First-principles data

* melt-quenched amorphous InAlHfOx (In:Al:Hf = 74:13:13): r²SCAN+rVV10 (remark: a learned potential made the glass) Born effective charge averaged over Al atoms 2.87 e, Born effective charge averaged over Hf atoms 4.77 e, Born effective charge averaged over In atoms 3.26 e, Born effective charge averaged over O atoms -2.17 e
* perovskite KMgF3 [Pm-3m]: HSEsol calculated bandgap 9.6 eV
* Sr2Zr2N2S3 [C2/m]: DFT-r2SCAN B0 79 GPa
* Ru2Ni [P-3m1], +1.6% biaxial strain in the (0001) plane: TM (remark: doubtful) elastic strain energy 11.74 meV per atom
* Ta2NbRu [P4/mmm], -2.25% biaxial strain in the (100) plane: PET-OMAD-S (machine-learned potential) V/N 16 A^3/atom
* SnSi2O6 [C2]: MACE-MPA-0 (machine-learned potential) energy relative to the composition-weighted average of SiO2 and SnO2 in their P3221 forms 5.022 meV per atom
* CaMg2Ni9 [R-3m]: DFT-r2SCAN electric field gradient (EFG) Vzz at calcium nuclei 2.08 ×10²¹ V/m², EFG asymmetry parameter η at the Ca site 0.00, magnitude of the Ca quadrupole coupling constant 2.05 MHz, highest zero-field quadrupole resonance frequency of the Ca nuclei 0.440 MHz, electric field gradient (EFG) Vzz at magnesium nuclei 0.19 ×10²¹ V/m², EFG asymmetry parameter η at the Mg site 0.00
* PN (phosphorus mononitride) [C2/m]: HSE06+D3(BJ) calculated bandgap 2.5 eV
* I-42d CdSnP2 (100)/Fd-3m ZnGa2O4 (100) heterointerface: r²SCAN+rVV10 with HSE06 band edges valence-band offset (CdSnP2 minus ZnGa2O4) 2.56 eV, conduction-band offset (CdSnP2 minus ZnGa2O4) -0.66 eV
* Sr2Pd2In3 [C2/m]: DFT-r2SCAN shear elastic modulus 25.2 GPa, Young's modulus 65.6 GPa, Poisson's ratio σ 0.30, theoretical density 6.88 g cm⁻³, modulus of hydrostatic compression 52.9 GPa, Ranganathan–Ostoja-Starzewski anisotropy index 1.1
* Ag2ZnGeS4 [Pmn21]: DFT-r2SCAN specific isochoric heat capacity cv at T = 298 K 0.378 J/g·K
* Co2PtNi [I4/mmm], -2% biaxial strain in the (100) plane: DFT-r2SCAN V/N 12 A^3/atom
* Ti4PdCu [P4/mmm]: DFT-r2SCAN ΔEf -0.3 eV atom⁻¹
* Ta2O5 [Pbam]: DFT-r2SCAN electron polaron coupling constant α 2.39, binding energy of the electron polaron 204 meV, electron effective mass including polaronic renormalisation 1.4 m_e, valence-band Fröhlich constant 6.34, mean polar LO phonon energy 82 meV
* Pt2CoNiAl4 [P4mm]: AM05 (remark: doubtful: it includes the strain energy of another functional's geometry) ΔEf -0.8 eV atom⁻¹
* Bi2ZrO5 [Pnma], Cu interstitial defect (Cu_i): the study of a defect (r²SCAN, against HSE06's band edges) defect formation energy E_f (EF at midgap, most favorable chemical potentials) 1.61 eV, ΔEf of the interstitial (EF at mid-gap, μ of the pure element) 1.61 eV
* MgGeSbAs [I212121], 1 + 1 superlattice: PET-MAD-S 1.6 (machine-learned potential) ΔEf -0.2 eV atom⁻¹
* DyMgAg [P-62m]: DFT-r2SCAN second-order elastic constant C11 83.5 GPa, second-order elastic constant C12 45.1 GPa, second-order elastic constant C13 59.6 GPa, second-order elastic constant C33 72.6 GPa, second-order elastic constant C44 35.2 GPa
* Fd-3m Mg2GeO4 (110)/I-43m Li3NbO4 (110) heterointerface: r²SCAN+rVV10 with HSE06 band edges valence-band offset (Mg2GeO4 minus Li3NbO4) -1.15 eV, conduction-band offset (Mg2GeO4 minus Li3NbO4) -1.39 eV
* CaMg2Bi2 [P-3m1]: r²SCAN+rVV10 bulk-to-shear modulus ratio 1.49, speed of sound (longitudinal) 3.66 km s⁻¹, transverse sound velocity 2.18 km s⁻¹, average speed of sound 2.41 km s⁻¹, Debye temperature (ΘD) 232 K, κ_min 0.46 W/(m K)
* ilmenite-type LiNbO3 [R-3]: DFT-HSE06 calculated bandgap 5.6 eV [expt.: LiNbO3 (ferroelectric, R3c): optical gap = 3.78 eV (direct, optical absorption)]
* SnGe7Si4 [P1]: rev-vdW-DF2 (remark: doubtful: it includes the strain energy of another functional's geometry) ΔEf 0.0 eV atom⁻¹
* Na2NpSnSe4 [P2/m]: r²SCAN+rVV10 conduction-band density-of-states effective mass 10 m_e, CB effective density of states at 300 K 8.4e+20 per cm³, energy distance to the next-lowest conduction band with the same spin orientation 0.00 eV, effective mass of a hole (m*h) 0.88 m_e, hole DOS effective mass 2.5 m_e, Nv at 300 K 9.6e+19 per cm³
* Ca2Pt3InGa4 [P-4m2]: DFT-r2SCAN mean Ca Bader volume 14.0 Å^3, mean Pt Bader volume 27.3 Å^3, mean In Bader volume 20.8 Å^3, mean Ga Bader volume 16.3 Å^3